First-principles data

Compound, Symmetry, System, Functional, Remark, Result
CsYCdSe3, #63, vacant Cd site, r2SCAN+rVV10 with HSE06 band edges, further charges may be stable, "zero-phonon line energy E_ZPL for capture of an electron by the defect with charge -1 1.95 eV; lattice relaxation energy for electron capture by the -1 charge state 0.64 eV; ⟨ħω⟩ (e⁻ capture, initial q = -1) 17 meV; S (Huang–Rhys, lower bound) for e⁻ capture at q = -1 36.8; classical barrier for nonradiative electron capture in the -1 charge state 0.68 eV; photoluminescence peak energy for radiative recombination of a conduction-band electron with the defect in charge state -1 1.32 eV"
ordered Sn0.5Ge0.5O2, #109, Ho atom occupying a Sn lattice site, r2SCAN with HSE06 band edges, further charges may be stable, "zero-phonon line energy E_ZPL for capture of an electron by the defect with charge 0 2.22 eV; lattice relaxation energy for electron capture by the 0 charge state 1.09 eV; ⟨ħω⟩ (e⁻ capture, initial q = 0) 55 meV; S (Huang–Rhys, lower bound) for e⁻ capture at q = 0 19.8; classical barrier for nonradiative electron capture in the 0 charge state 0.29 eV; photoluminescence peak energy for radiative recombination of a conduction-band electron with the defect in charge state 0 1.13 eV"
NbSe2Cl2, #2, H interstitial, r2SCAN+rVV10 with HSE06 band edges, -, "zero-phonon line energy E_ZPL for capture of an electron by the defect with charge 0 1.05 eV; lattice relaxation energy for electron capture by the 0 charge state 0.30 eV; ⟨ħω⟩ (e⁻ capture, initial q = 0) 40 meV; S (Huang–Rhys, lower bound) for e⁻ capture at q = 0 7.4; classical barrier for nonradiative electron capture in the 0 charge state 0.47 eV; photoluminescence peak energy for radiative recombination of a conduction-band electron with the defect in charge state 0 0.75 eV"
Li5AlO4, #61, Mg atom occupying an Al lattice site, r2SCAN with HSE06 band edges, further charges may be stable, "zero-phonon line energy E_ZPL for capture of an electron by the defect with charge 0 4.45 eV; lattice relaxation energy for electron capture by the 0 charge state 1.19 eV; ⟨ħω⟩ (e⁻ capture, initial q = 0) 74 meV; S (Huang–Rhys, lower bound) for e⁻ capture at q = 0 16.1; classical barrier for nonradiative electron capture in the 0 charge state 2.23 eV; photoluminescence peak energy for radiative recombination of a conduction-band electron with the defect in charge state 0 3.26 eV"
wurtz-stannite Li2CdSnS4, -, "N atom occupying a S lattice site, 2a position with (x, y, z) = (0, 0.68, 0.63)", r2SCAN with HSE06 band edges, -, "zero-phonon line energy E_ZPL for capture of an electron by the defect with charge 0 1.66 eV; lattice relaxation energy for electron capture by the 0 charge state 0.72 eV; ⟨ħω⟩ (e⁻ capture, initial q = 0) 37 meV; S (Huang–Rhys, lower bound) for e⁻ capture at q = 0 19.7; classical barrier for nonradiative electron capture in the 0 charge state 0.31 eV; photoluminescence peak energy for radiative recombination of a conduction-band electron with the defect in charge state 0 0.94 eV"
CuAuIn2S4, #42, Cr atom occupying a Cu lattice site, r2SCAN with HSE06 band edges, -, zero-phonon line (ZPL) for hole capture at q = 0 1.30 eV; structural relaxation energy after a defect of charge 0 captures a hole 0.22 eV; average phonon energy for hole capture in charge state 0 22 meV; lower-bound Huang-Rhys factor for capture of a hole by the defect with charge 0 10.1; classical NMP hole-capture barrier (initial charge state 0) 1.33 eV; PL peak position for radiative hole capture by the 0 charge state 1.08 eV
cubic Sc2O3, Ia-3, C on O's site, HSE06, -, zero-phonon line energy E_ZPL for capture of an electron by the defect with charge +3 2.96 eV; lattice relaxation energy for electron capture by the +3 charge state 1.98 eV; photoluminescence peak energy for radiative recombination of a conduction-band electron with the defect in charge state +3 0.98 eV; emission bandwidth at 300 K for electron capture by a center of charge +3 0.81 eV
BaMoO3(SeO3), #14, "Cl atom occupying an O lattice site, Wyckoff 4e, x = 0.49, y = 0.15, z = 0.33", r2SCAN with HSE06 band edges, further charges may be stable, zero-phonon line (ZPL) for hole capture at q = -1 2.95 eV; structural relaxation energy after a defect of charge -1 captures a hole 0.82 eV; average phonon energy for hole capture in charge state -1 61 meV; lower-bound Huang-Rhys factor for capture of a hole by the defect with charge -1 13.4; PL peak position for radiative hole capture by the -1 charge state 2.13 eV
SrO3, #41, "Cl atom occupying an O lattice site, 8b position, fractional coordinates 0.12, 0.14, 0.62", r2SCAN with HSE06 band edges, further charges may be stable, "zero-phonon line energy E_ZPL for capture of an electron by the defect with charge 0 2.49 eV; lattice relaxation energy for electron capture by the 0 charge state 1.23 eV; ⟨ħω⟩ (e⁻ capture, initial q = 0) 81 meV; S (Huang–Rhys, lower bound) for e⁻ capture at q = 0 15.2; classical barrier for nonradiative electron capture in the 0 charge state 0.32 eV; photoluminescence peak energy for radiative recombination of a conduction-band electron with the defect in charge state 0 1.26 eV"
Zn3BeTe4, #121, "Al atom occupying a Zn lattice site, crystallographic site 4d, (x, y, z) = (0, 0.5, 0.25)", r2SCAN+rVV10 with HSE06 band edges, -, zero-phonon line (ZPL) for hole capture at q = -1 2.10 eV; structural relaxation energy after a defect of charge -1 captures a hole 0.58 eV; average phonon energy for hole capture in charge state -1 18 meV; lower-bound Huang-Rhys factor for capture of a hole by the defect with charge -1 32.4; classical NMP hole-capture barrier (initial charge state -1) 0.98 eV; PL peak position for radiative hole capture by the -1 charge state 1.51 eV
Mg2HgCdSe4, #121, Li atom occupying a Hg lattice site, r2SCAN+rVV10 with HSE06 band edges, further charges may be stable, "zero-phonon line energy E_ZPL for capture of an electron by the defect with charge 0 1.60 eV; lattice relaxation energy for electron capture by the 0 charge state 0.64 eV; ⟨ħω⟩ (e⁻ capture, initial q = 0) 23 meV; S (Huang–Rhys, lower bound) for e⁻ capture at q = 0 27.4; classical barrier for nonradiative electron capture in the 0 charge state 0.36 eV; photoluminescence peak energy for radiative recombination of a conduction-band electron with the defect in charge state 0 0.97 eV"
C14H13N5O5, #2, "Cl atom occupying an O lattice site, Wyckoff position 2i (0.38, 0.73, 0.93)", r2SCAN+rVV10 with HSE06 band edges, -, "zero-phonon line energy E_ZPL for capture of an electron by the defect with charge +1 1.68 eV; lattice relaxation energy for electron capture by the +1 charge state 0.42 eV; ⟨ħω⟩ (e⁻ capture, initial q = +1) 110 meV; classical barrier for nonradiative electron capture in the +1 charge state 0.95 eV; photoluminescence peak energy for radiative recombination of a conduction-band electron with the defect in charge state +1 1.26 eV; emission bandwidth at 300 K for electron capture by a center of charge +1 0.51 eV"